DFT results

* monoclinic Mo$_4$AsP$_3$ (space group Pm): MACE-MPA-0 (machine-learned potential) conventional cell volume 119.1 Å³, number of formula units Z 1
* Ru3Sb4 (space group C2/m): DFT (PBEsol) unit cell volume 273.7 Å³, number of formula units Z 2
* rhombohedral MgTi$_2$TaO$_6$ (space group R3): DFT (PBEsol) unit cell volume (hexagonal axes) 315.5 Å³, number of atoms in the cell 30, volume per atom 10.52 Å³
* orthorhombic RuSnPb (space group Ima2): BLYP unit cell volume 279.6 Å³, number of atoms in the cell 12, volume per atom 23.30 Å³
* cubic AgCoZnGa (space group F$\bar{4}$3m): r2SCAN meta-GGA volume of the unit cell 225.1 Å³, number of formula units Z 4, volume per atom 14.07 Å³
* monoclinic In$_8$As$_5$Sb$_3$ (space group Cm): vdW-DF-cx conventional cell volume 1002 Å³, number of formula units Z 2
* Sr3CaO (space group Pm-3m): DFT (PBEsol) cell volume V (5 atoms) 161.0 Å³
* tetragonal SrLa$_2$Cu$_2$O$_6$ (space group I4/mmm): r2SCAN meta-GGA cell volume V (Z = 2) 293.5 Å³